Calculated properties

r2SCAN + spin-orbit coupling predicts that triclinic Li2Mg2Si4O11 in P-1 has a valence spin splitting of 0.00 meV, a valence spin splitting coefficient α of 0.00 eV Å, a conduction spin splitting of 0.00 meV and a conduction spin splitting coefficient α of 0.00 eV Å.

r2SCAN + spin-orbit coupling gives triclinic C11H8ClN5O7 in P-1 a valence spin splitting of 0.00 meV, a valence spin splitting coefficient α of 0.00 eV Å, a conduction spin splitting of 0.00 meV and a conduction spin splitting coefficient α of 0.00 eV Å.

r2SCAN + spin-orbit coupling gives monoclinic Na3LiCe2S6 in C2/m a valence spin splitting of 0.00 meV, a valence spin splitting coefficient α of 0.00 eV Å, a conduction spin splitting of 0.00 meV and a conduction spin splitting coefficient α of 0.00 eV Å.

r2SCAN + spin-orbit coupling gives monoclinic K4GaBr7 in C2 a valence spin splitting of 8 meV, a valence spin splitting coefficient α of 0.07 eV Å and a conduction spin splitting of 0.00 meV.